Simulation summary

At the r²SCAN+U level, LaCr3B4O12 (R32, No. 155) (remark: without LO-TO splitting) shows a highest-frequency Γ mode without LO–TO splitting of 1343 cm-1.
At the r²SCAN+rVV10 level, NiAl(110) on NbN(001) (rock salt structure) shows a work of separation of 2.07 J/m^2, a Wad (capped at 2γ_metal) of 2.07 J/m^2, an equilibrium contact angle of 88 ° and an equilibrium interface separation deq of 2.09 Å.